At the r2SCAN meta-GGA level, Cu<sub>3</sub>ScS<sub>4</sub> (I-42m, #121) shows a formation energy of -0.77 eV per atom.